First-principles data

| Crystal | Space group | Functional | Remark | Result |
|---|---|---|---|---|
| MgCdZnTe2Se | C2 | GGA-PBEsol | doubtful | total (electronic + ionic) dielectric constant 10 |
| B1 PbSe | - | rVV10 | - | highest Γ-point phonon frequency of the simulation cell 88.78 cm⁻¹ |